{"compound": "Ta3HgN", "space_group": "Cmcm", "method": "DFT-PBEsol", "conventional cell volume [Å³]": 305.8, "number of atoms in the cell": 20}
{"compound": "ScNi4Ag", "space_group": "F-43m", "method": "OFR2", "cell volume V [Å³]": 305.8, "number of atoms in the cell": 24}
{"compound": "ScNi2Al2", "space_group": "P4/nmm", "method": "SevenNet-0 (machine-learned potential)", "cell volume (Z = 2) [Å³]": 151.1}
{"compound": "hcp scandium", "space_group": "P6_3/mmc", "method": "AM05", "unit cell volume (2 atoms) [Å³]": 47.86}
{"compound": "Ga2AlAs3", "space_group": "Imm2", "method": "DFT-PBEsol", "unit-cell volume (Z = 2) [Å³]": 273.3, "volume per atom [Å³]": 22.77}
{"compound": "Sr3MoO6", "space_group": "C2/m", "method": "DFT-r2SCAN", "cell volume V (Z = 2) [Å³]": 297.6}
{"compound": "Li3BO", "space_group": "P-3m1", "method": "DFT-r2SCAN", "volume of the unit cell [Å³]": 181.6, "number of atoms in the cell": 20, "volume per atom [Å³]": 9.080}
{"compound": "MgMn2Rh3", "space_group": "P4/mmm", "method": "DFT-PBEsol", "unit cell volume (6 atoms) [Å³]": 82.17}
{"compound": "NaRbSeO4", "space_group": "I-4", "method": "SevenNet-l3i5 (machine-learned potential)", "unit-cell volume [Å³]": 317.9, "number of formula units Z": 2}
{"compound": "Zr2Co2Zn", "space_group": "Immm", "method": "DFT-r2SCAN", "unit cell volume (10 atoms) [Å³]": 158.4, "volume per atom [Å³]": 15.84}
{"compound": "LiCa3IrO6", "space_group": "R-3c", "method": "DFT-r2SCAN", "cell volume V (hexagonal axes) [Å³]": 790.0, "number of formula units Z": 6, "volume per atom [Å³]": 11.97}
{"compound": "CoNi2Ga", "space_group": "P4/mmm", "method": "MS-B86bl", "unit cell volume (Z = 1) [Å³]": 45.49}